First-principles data

| crystal | symmetry | theory | result |
|---|---|---|---|
| double perovskite Sr2ZnMoO6 | No. 87 | DFT (r2SCAN) | conduction-band effective mass parallel to the ab plane 2.5 mₑ; m_e* along c 1.4 mₑ |
| MgTi2O4 | No. 1 | r2SCAN+U | electron effective mass at 3° from the normal to the bc plane 5.7 mₑ; effective mass of electrons at an angle of 5° to the crystallographic b axis 17 mₑ |
| AgFeF5 | No. 15 | r2SCAN+U | m_e* along b 2.0 mₑ; electron m* at 5° relative to [101] 3.5 mₑ; electron m* at 5° relative to [10−1] 5.0 mₑ |
| FrPtIO6 | P312 | DFT (r2SCAN) | conduction-band effective mass parallel to the ab plane 1.4 mₑ; m_e* along c 4.8 mₑ |
| ZnCoO(PO4) | P-1 | r2SCAN+U | m_e* at 3° from c 4.1 mₑ; effective electron mass at 6° to the b* axis 40 mₑ |
| RbTbCdTe3 | No. 63 | r2SCAN+rVV10 | electron m* (∥ a) 0.24 mₑ; m_e* along c 1.3 mₑ; m_e* along b 1.7 mₑ |
| Li(NH3)2Cl | C2/c | r2SCAN+rVV10 | electron effective mass m_e* at 11° from a 0.53 mₑ; electron effective mass perpendicular to that direction 0.62 mₑ |
| ZrNAt | No. 59 | r2SCAN+rVV10 | m_e* along b 0.29 mₑ; electron m* (∥ a) 0.31 mₑ |
| Co2VS3 | No. 11 | r2SCAN+rVV10 | m_e* along b 2.2 mₑ; conduction-band effective mass along the [101] axis 10 mₑ |
| Mg10TiSnO8(BO3)4 | No. 12 | DFT (r2SCAN) | m_e* along b 32 mₑ |
| natisite-type lithium vanadyl silicate | - | r2SCAN+U | conduction-band effective mass parallel to the ab plane 14 mₑ; m_e* along c 10 mₑ |
| TiOI | No. 59 | r2SCAN+U+rVV10 | m_e* along b 0.58 mₑ; electron m* (∥ a) 1.8 mₑ |
| Na3AgS2 | Ibam | DFT (r2SCAN) | electron m* (∥ a) 0.37 mₑ; m_e* along b 0.44 mₑ; m_e* along c 0.48 mₑ |
| CsPb3Br7 | No. 12 | r2SCAN+rVV10 | electron m* at 2° relative to [101] 0.25 mₑ; m_e* along b 0.35 mₑ; electron m* at 16° relative to [10−1] 5.7 mₑ |
| BaAgAs | No. 187 | r2SCAN+rVV10 | conduction-band effective mass parallel to the ab plane 0.048 mₑ; m_e* along c 0.35 mₑ |
| Cs3YAc2S6 | No. 12 | r2SCAN+rVV10 | m_e* along b 0.51 mₑ; electron effective mass at 4° from the normal to the bc plane 0.52 mₑ; m_e* at 4° from c 0.60 mₑ |
| CaSe | R3m | r2SCAN+rVV10 | conduction-band effective mass parallel to the ab plane 0.48 mₑ; m_e* along c 1.1 mₑ |
| YAgTe2 | No. 14 | r2SCAN+rVV10 | m_e* along b 0.58 mₑ; m_e* at 12° from c 0.65 mₑ; electron effective mass at 12° from the normal to the bc plane 1.1 mₑ |
| SrHgBr4 | No. 88 | r2SCAN+rVV10 | conduction-band effective mass parallel to the ab plane 0.33 mₑ; m_e* along c 0.51 mₑ |
| Al2SnO(BO3)2 | No. 155 | DFT (r2SCAN) | conduction-band effective mass parallel to the ab plane 1.8 mₑ; m_e* along c 2.8 mₑ |
| FrAgPuS3 | No. 63 | r2SCAN+rVV10 | electron m* (∥ a) 3.5 mₑ; m_e* along c 9.4 mₑ |
| C2H6Se2 | No. 43 | r2SCAN+rVV10 | m_e* along b 0.20 mₑ; m_e* along c 2.1 mₑ |
| Al2SnS4 | No. 66 | DFT (r2SCAN) | m_e* along b 0.50 mₑ; m_e* along c 0.51 mₑ; electron m* (∥ a) 4.7 mₑ |
| C10H16Cl2N4O8 | P-1 | r2SCAN+rVV10 | effective mass of electrons at an angle of 9° to the crystallographic b axis 17 mₑ; conduction-band effective mass at 12° from the normal to the (001) plane 20 mₑ; electron effective mass at 2° from the normal to the bc plane 34 mₑ |
| K2NiCl3F | No. 71 | r2SCAN+U | m_e* along b 11 mₑ; electron m* (∥ a) 12 mₑ; m_e* along c 29 mₑ |
| Al2SbTe4 | P4/nnc | r2SCAN+rVV10 | conduction-band effective mass parallel to the ab plane 0.90 mₑ; m_e* along c 1.3 mₑ |
| Cs2(C6HO4Cl2)2(C6H2O4Cl2)·6H2O | P-1 | r2SCAN+rVV10 | m_e* along c 3.5 mₑ |
| KNaMoO4 | No. 11 | DFT (r2SCAN) | electron effective mass m_e* at 17° from a 3.6 mₑ; m_e* along b 6.5 mₑ; conduction-band effective mass at 17° from the normal to the (001) plane 8.7 mₑ |
| RbBaPSe4 | P21/m | r2SCAN+rVV10 | m_e* along b 0.52 mₑ; electron m* at 2° relative to [10−1] 0.93 mₑ; electron m* at 18° relative to [101] 1.7 mₑ |
| CoVAsO6 | P-31c | r2SCAN+U | conduction-band effective mass parallel to the ab plane 0.84 mₑ; m_e* along c 22 mₑ |
| Sn3PS4F3 | No. 146 | DFT (r2SCAN) | conduction-band effective mass parallel to the ab plane 2.3 mₑ; m_e* along c 0.73 mₑ |
| C12H44N4O16P4 | No. 2 | r2SCAN+rVV10 | electron m* at 24° relative to [11−1] 0.89 mₑ; electron effective mass at 14° from the normal to the bc plane 1.0 mₑ; m_e* at 10° from c 1.2 mₑ |